DFT results

- La5Pt2Bi (I4/mcm): r2SCAN ΔE_hull 23 meV atom⁻¹, cohesive energy 5.16 eV atom⁻¹, DOS at the Fermi level 0.86 per eV per atom, γ_band 16.16 mJ/(mol K²), mass per unit volume 8.80 g/cc, formation energy with SOC -0.981 eV atom⁻¹